First-principles data

## tetragonal TiLuAl2O6 [No. 123]
PBE results
remark: another spin order may be lower
total magnetic moment per formula unit: 1.0 μB

## monoclinic TaNbSi2N6 [No. 4]
r2SCAN results
total magnetic moment per formula unit: 0.00 μB

## orthorhombic strontium tetraborate [No. 31]
r2SCAN0 results
total magnetic moment per formula unit: 0.00 μB

## orthorhombic Mn2Ni2N [No. 65]
PBE results
remark: another spin order may be lower
total magnetic moment per formula unit: 6.21 μB